With Boltzmann equation in r²SCAN, with Mg's mass set to 91.2, we obtain for magnesium zirconate in #148 (temperature: 300, mass of: Mg, mass: 91.2) a coherence fraction κ_C/(κ_P + κ_C) at 300 K from r2SCAN BTE calculations with one element's mass modified of 4.60 %, a 4-phonon to total scattering rate ratio τ_4ph⁻¹/τ_tot⁻¹ for heat-carrying modes with one element's mass rescaled (phonon BTE, r2SCAN, 300 K) of 5.5 %, a mean free path above which phonons carry half of the heat at 300 K (Boltzmann transport equation, r²SCAN, altered mass for one element) of 66.6 nm, a lattice thermal conductivity along the a axis at 300 K from the Boltzmann transport equation in r2SCAN with the atomic mass of one element changed of 8.20 W/mK, a κ_l,b (300 K, BTE, r2SCAN, mass substitution on one element) of 8.20 W/mK and a lattice thermal conductivity along the c axis at 300 K (BTE, r2SCAN, one element's mass modified) of 8.26 W/mK.